First-principles data

r2SCAN predicts that CaGa$_4$O$_7$ in Pmn2$_1$ has a mean electron mass of 0.38 m_e.

r2SCAN gives Ba$_2$GeSi$_3$O$_{10}$ in P2$_1$ a mean electron mass of 0.52 m_e.

r2SCAN predicts that Al(SO$_4$)(OH) in C2/c has a mean electron mass of 0.50 m_e.

BLYP predicts that manganese hexafluorotitanate (MnTiF$_6$) in P$\bar{1}$ ((010) plane strained biaxially by -2%) (remark: doubtful) has a mean electron mass of 3.16 m_e.

r2SCAN-L predicts that ordered Zr$_{0.5}$Ti$_{0.5}$Br$_4$ in P2 (remark: doubtful) has a mean electron mass of 5.26 m_e.

r2SCAN gives Sn$_4$PbTe$_5$ in I4 (remark: doubtful: the gap is so narrow that the bands may be inverted) a mean electron mass of 0.13 m_e.

r2SCAN+rVV10 predicts that C$_{24}$H$_{32}$Br$_2$N$_4$O$_6$ in P$\bar{1}$ has a mean electron mass of 8.30 m_e.

r2SCAN predicts that BiMg$_2$O$_2$(PO$_4$) in Cmcm has a mean electron mass of 0.91 m_e.

r2SCAN gives Er(ClO$_4$)$_3$·H$_2$O in P$\bar{1}$ a mean electron mass of 5.80 m_e.

r2SCAN gives Li$_4$HoTm$_3$S$_8$ in R$\bar{3}$m a mean electron mass of 0.50 m_e.

r2SCAN+rVV10 gives EuLuAgTe$_3$ in Cmcm a mean electron mass of 0.66 m_e.

TASK gives t-zirconia (+2.25% [100]/[001] shear strain) a mean electron mass of 0.86 m_e.

r2SCAN+U gives Mn$_3$Cr$_3$Nb$_2$O$_{16}$ in P1 a mean electron mass of 6.30 m_e.

r2SCAN gives LiK2RbH4 in No. 63 a mean electron mass of 0.74 m_e.

r2SCAN gives a sheet of In2Al2S3Se a mean electron mass of 0.79 m_e.

r2SCAN predicts that SrNdIO6 in P-31c has a mean electron mass of 0.72 m_e.

r2SCAN predicts that elpasolite Rb$_2$KGaF$_6$ has a mean electron mass of 0.52 m_e.

N12 gives KInI$_3$ in R$\bar{3}$ a mean electron mass of 0.42 m_e.

r2SCAN predicts that BaInAlTe$_4$ in P4/nbm has a mean electron mass of 0.26 m_e.

r2SCAN+rVV10 predicts that Cs$_2$Se$_4$S in P$\bar{1}$ has a mean electron mass of 0.59 m_e.

r2SCAN predicts that Sr$_7$Re$_4$O$_{19}$ in C2/m has a mean electron mass of 2.30 m_e.

r2SCAN gives BeB$_2$C$_2$ in Pmmn a mean electron mass of 0.20 m_e.

LDA predicts that MgCd$_4$ZnSe$_6$ in P3m1 has a mean electron mass of 0.07 m_e.

In the lab, unstrained Kr (solid, Fm-3m) shows an electron mass of 0.5 m_e (from Wannier series of methyl iodide impurity, impurity absorption spectra). rVV10 gives krypton (Kr) in P6$_3$/mmc (ε_[1$\bar{1}$00] = +2%, uniaxial) a mean electron mass of 0.43 m_e.

LDA predicts that gold(III) bromide (AuBr$_3$) in P2$_1$/c has a mean electron mass of 0.93 m_e.

r2SCAN predicts that Ba$_2$CdH$_6$ in Fm$\bar{3}$m has a mean electron mass of 0.47 m_e.

HSE06 predicts that NaBaHgBi in F$\bar{4}$3m ((111) plane strained biaxially by +1%) (remark: doubtful) has a mean electron mass of 0.36 m_e.

r2SCAN+rVV10 gives TiSnO$_3$ in I4/m a mean electron mass of 1.20 m_e.

HSE06 with spin-orbit coupling where it matters, over all directions gives InGe$_2$Te in P$\bar{3}$m1 (carriers: both) a mean electron mass of 0.10 m_e.

PBEsol predicts that Ag$_2$ScAlO$_4$ in P2/m (m/n superlattice, m = 1, n = 1) has a mean electron mass of 0.54 m_e.

r2SCAN gives La$_3$ScS$_6$ in Pnnm a mean electron mass of 0.56 m_e.

LDA gives C$_5$H$_{10}$N$_2$Te$_2$ in C2/c (P = 2 GPa) a mean electron mass of 1.43 m_e.